At the r2SCAN level, SrPd2Ga3 [Cmcm] shows a unit cell volume (24 atoms) of 460.8 Å³.
According to r2SCAN, Sc4Pt7Ga6 [R-3m] has a volume of the conventional unit cell (hexagonal axes) of 901.7 Å³ and a number of formula units Z of 3.
At the PBEsol level, CoH [Fm-3m] shows a unit-cell volume of 48.63 Å³ and a number of formula units Z of 4.
At the r2SCAN level, CaRh4B [P6/mmm] shows a unit cell volume (Z = 2) of 181.4 Å³.
According to PBEsol, Hf2PbSiO8 [Cmm2] has a unit cell volume (Z = 2) of 278.2 Å³.
At the SOGGA11 level, VRu [P4/nmm] shows a unit cell volume of 55.94 Å³ and a number of atoms in the cell of 4.
At the r2SCAN+D3(BJ) level, diindium tritelluride [Imm2] shows a unit cell volume (Z = 2) of 362.1 Å³ and a volume per atom of 36.21 Å³.
At the LDA level, HgZnF4 (mercury zinc fluoride) [I41/amd] shows a unit-cell volume of 280.3 Å³ and a number of formula units Z of 4.
According to MACE-MPA-0 (machine-learned potential), NbTaC2 (niobium tantalum carbide) [R-3m] has a unit-cell volume (hexagonal axes, 12 atoms) of 135.9 Å³.
At the r2SCAN level, cadmium selenide [P63mc] shows a unit cell volume of 461.4 Å³ and a number of atoms in the cell of 16.
At the LDA level, the Ni-Cu-Sn compound Ni2Cu2Sn [I4mm] shows a unit cell volume (10 atoms) of 124.6 Å³.
According to r2SCAN, the Co-Ni compound CoNi [I41/amd] has a cell volume V (Z = 4) of 85.04 Å³ and a volume per atom of 10.63 Å³.
According to r2SCAN, Ba2CaSnSeS3 [Pm] has a unit cell volume (Z = 1) of 234.1 Å³ and a volume per atom of 29.26 Å³.
At the PBEsol level, Nb3AsP2 [Fdd2] shows a conventional cell volume of 770.8 Å³ and a number of formula units Z of 8.
At the r2SCAN level, MgNiCo3O8 (magnesium nickel cobalt oxide) [R-3m] shows a unit cell volume (hexagonal axes) of 393.1 Å³ and a number of formula units Z of 3.
According to PET-OMat-S (machine-learned potential), the Ti-Ta-Co-Pt compound TiTaCo4Pt2 [Pmm2] has a unit cell volume of 105.3 Å³ and a number of formula units Z of 1.
At the r2SCAN level, C15 Laves phase BaRh2 shows a unit cell volume of 485.3 Å³, a number of formula units Z of 8 and a volume per atom of 20.22 Å³.
At the EAM (force field) level, the Co-Pd-Ni compound Co2PdNi [R-3m] shows a unit cell volume (hexagonal axes) of 293.2 Å³ and a number of formula units Z of 6.
According to SevenNet-l3i5 (machine-learned potential), TiGeSi2N4O2 [P1] has a cell volume V (10 atoms) of 134.5 Å³.
At the r2SCAN+rVV10 level, B2S2O9 [C2] shows a conventional cell volume of 271.7 Å³ and a number of formula units Z of 2.
According to PET-OMAD-S (machine-learned potential), BiInSb2Se6 [Imm2] has a unit-cell volume (Z = 2) of 509.7 Å³.
At the r2SCAN+rVV10 level, Na2ScInBr6 [C2/m] shows a unit-cell volume of 1170 Å³ and a number of formula units Z of 4.
At the r2SCAN level, the Sc-Co-Cu compound Sc2CoCu [P4/mmm] shows a unit cell volume of 65.40 Å³ and a number of atoms in the cell of 4.
According to r2SCAN, titanium [P6/mmm] has a unit cell volume of 51.04 Å³ and a number of atoms in the cell of 3.